Compound & Functional & Unit-cell volume (hexagonal axes) [Å³] & Number of atoms in the cell & Volume per atom [Å³] \\
\hline
octahydridosilsesquioxane (Si$_2$O$_3$H$_2$) & DFT-LDA & 956.7 & 84 & 11.39 \\